Calculated properties

Calculations on Mn2TiO6 [C2/m] with r²SCAN+U yield a lowest optical vibration at Γ of 141 cm⁻¹.
Calculations on nickel orthosilicate spinel with r²SCAN+U yield a lowest optical vibration at Γ of 169 cm⁻¹.
Calculations on InLa3Te6 [Cmc21] with r²SCAN+rVV10 yield a lowest optical vibration at Γ of 40 cm⁻¹, a highest vibration at Γ, with the longitudinal shift of 188 cm⁻¹ and a mean frequency of the polar vibrations of 116 cm⁻¹.
With r²SCAN+U, we obtain for Cr4GeO18Ti5 [P-1] a lowest optical vibration at Γ of 128 cm⁻¹.
With r²SCAN, we obtain for Co4PtRh5 [Amm2] a lowest optical vibration at Γ of 101 cm⁻¹ and a highest vibration at Γ, without the longitudinal shift of 246 cm⁻¹.